Calculated properties

DFT (LDA) gives Ca3MgO4 (P4/mmm) a unit cell volume of 99.24 Å³, a number of formula units Z of 1 and a volume per atom of 12.41 Å³. DFT-HSE06 predicts that KGeO6I (P312) has a volume of the unit cell (9 atoms) of 132.8 Å³. DFT-HSE06 gives NaFeGe2O6 (C2/c) (remark: not the ground state) a conventional cell volume (Z = 4) of 475.2 Å³. DFT-HSE06 predicts that KAuCdS2 (P2/c) has a unit cell volume of 270.7 Å³ and a number of atoms in the cell of 10. DFT-r2SCAN predicts that Sr3Au2Ga4 (C2/m) has a unit cell volume (Z = 2) of 451.0 Å³. DFT-r2SCAN predicts that MoP (P-6m2) has a cell volume V of 28.87 Å³ and a number of formula units Z of 1. MACE-MPA-0 (machine-learned potential) gives SiSn (R-3m) a volume of the conventional unit cell (hexagonal axes, 12 atoms) of 324.7 Å³. DFT-r2SCAN gives Pb2SnS2Se (Imm2) a cell volume V of 320.8 Å³ and a number of atoms in the cell of 12. PET-MAD-S 1.6 (machine-learned potential) gives IrSn (Cmcm) a unit-cell volume (8 atoms) of 155.3 Å³ and a volume per atom of 19.42 Å³. MACE-MPA-0 (machine-learned potential) gives Mg4PdZn2 (R-3m) a unit-cell volume (hexagonal axes) of 395.0 Å³ and a number of atoms in the cell of 21. SevenNet-0 (machine-learned potential) predicts that anatase-type zirconia (I4_1/amd) has a unit cell volume (Z = 4) of 179.0 Å³. N12 predicts that Al3Ga2PAs4 (Imm2) has a unit cell volume of 436.3 Å³, a number of formula units Z of 2 and a volume per atom of 21.81 Å³. DFT-PBE gives Ba3SrCl8 (Pm-3m) a cell volume V of 392.9 Å³ and a number of atoms in the cell of 12. r²SCAN+rVV10 gives Ag3SbO3 (P-3) a volume of the conventional unit cell of 829.4 Å³, a number of atoms in the cell of 56 and a volume per atom of 14.81 Å³. DFT-r2SCAN gives Ca2AuCu3 (Cm) a cell volume (12 atoms) of 229.9 Å³ and a volume per atom of 19.16 Å³. DFT-r2SCAN predicts that ZrTeO5 (P2_1/c) has a conventional cell volume (Z = 4) of 341.9 Å³.